Computed values

Compound & Symmetry & System & Functional & Result \\
\hline
Ga$_{4}$AlAs$_{3}$N$_{2}$ & C2 & at a pressure of 4 GPa & DFT-PBEsol & lowest zone-centre optic mode frequency (negative when imaginary) 99.30 1/cm \\
L12 TiCo3 & Pm-3m & - & PET-OMat-S (machine-learned potential) & lowest zone-centre optic mode frequency (negative when imaginary) 190.6 1/cm \\
Ga$_{2}$O$_{3}$ & Pbcn & [001] axis strained uniaxially by -1% & DFT-PBEsol & lowest zone-centre optic mode frequency (negative when imaginary) 134.9 1/cm \\
Al3P2As & P3m1 & at 2 GPa & DFT (r2SCAN) & lowest zone-centre optic mode frequency (negative when imaginary) 82.11 1/cm; mean κ$_{lat}$ (T = 300 K) 61.74 W m-1 K-1; lattice contribution to the thermal conductivity normal to the c axis at 300 K 70.14 W m-1 K-1; lattice thermal conductivity parallel to c (300 K) 44.94 W m-1 K-1; average κ$_{L}$ at 300 K (isotopically pure) 61.74 W m-1 K-1 \\
GeNbSi2C3Sn & Cm & on the lattice of GePbSi2C3Sn & PET-MAD-S 1.6 (machine-learned potential) & lowest zone-centre optic mode frequency (negative when imaginary) 126.5 1/cm \\
ScAg$_{5}$ & C2/m & - & DFT-PBEsol & lowest zone-centre optic mode frequency (negative when imaginary) 90.45 1/cm \\
Pb$_{3}$SnMgTe$_{5}$ & R3m & - & MACE-MPA-0 (machine-learned potential) & lowest zone-centre optic mode frequency (negative when imaginary) 30.24 1/cm \\
K$_{2}$ThCu$_{2}$S$_{4}$ & C2/m & at a pressure of 4.5 GPa & hybrid DFT (HSE06) & lowest zone-centre optic mode frequency (negative when imaginary) 81.65 1/cm \\